Task: estimate the r2SCAN result for MgZr2Ge2 (P4/mbm).
Answer: imaginary dielectric function ε2 (interband only) at 0.5 eV 40, imaginary dielectric function ε2 (interband only) at 0.75 eV 34, imaginary dielectric function ε2 (interband only) at 1 eV 31, imaginary dielectric function ε2 (interband only) at 1.25 eV 22, imaginary dielectric function ε2 (interband only) at 1.5 eV 20 and imaginary dielectric function ε2 (interband only) at 2 eV 20

Task: estimate the r2SCAN result for Cu7Au3Al4 (C2/m).
Answer: imaginary dielectric function ε2 (interband only) at 0.5 eV 82, imaginary dielectric function ε2 (interband only) at 0.75 eV 36, imaginary dielectric function ε2 (interband only) at 1 eV 19, imaginary dielectric function ε2 (interband only) at 1.25 eV 13, imaginary dielectric function ε2 (interband only) at 1.5 eV 8.8 and imaginary dielectric function ε2 (interband only) at 2 eV 9.0

Q: What does r2SCAN give for Ba3YBi2O9 (P-3m1)?
A: The imaginary dielectric function ε2 (interband only) at 3 eV is 2.3 and the imaginary dielectric function ε2 (interband only) at 5 eV is 1.1.

Q: What does r2SCAN give for SrLaZn4 (Pmmm)?
A: The imaginary dielectric function ε2 (interband only) at 0.5 eV is 76, the imaginary dielectric function ε2 (interband only) at 0.75 eV is 51, the imaginary dielectric function ε2 (interband only) at 1 eV is 41, the imaginary dielectric function ε2 (interband only) at 1.25 eV is 28, the imaginary dielectric function ε2 (interband only) at 1.5 eV is 16 and the imaginary dielectric function ε2 (interband only) at 2 eV is 8.4.

Q: What does r2SCAN give for ordered Sr0.5Ca0.5Pt5 (Pmmm)?
A: The imaginary dielectric function ε2 (interband only) at 3 eV is 12 and the imaginary dielectric function ε2 (interband only) at 5 eV is 5.3.

Q: What does r2SCAN give for Th6AsSe2S3 (C2/m)?
A: The imaginary dielectric function ε2 (interband only) at 3 eV is 3.1 and the imaginary dielectric function ε2 (interband only) at 5 eV is 5.2.

Task: estimate the r2SCAN result for LaIrPdSn2 (P21/m).
Answer: imaginary dielectric function ε2 (interband only) at 3 eV 8.6 and imaginary dielectric function ε2 (interband only) at 5 eV 7.8

Q: What does r2SCAN give for Ni2Zn2Al (Imma)?
A: The imaginary dielectric function ε2 (interband only) at 0.5 eV is 60, the imaginary dielectric function ε2 (interband only) at 0.75 eV is 27, the imaginary dielectric function ε2 (interband only) at 1 eV is 37, the imaginary dielectric function ε2 (interband only) at 1.25 eV is 24, the imaginary dielectric function ε2 (interband only) at 1.5 eV is 19 and the imaginary dielectric function ε2 (interband only) at 2 eV is 11.

Q: What does r2SCAN give for CaLaIn2 (P4/mmm)?
A: The imaginary dielectric function ε2 (interband only) at 3 eV is 8.3 and the imaginary dielectric function ε2 (interband only) at 5 eV is 4.6.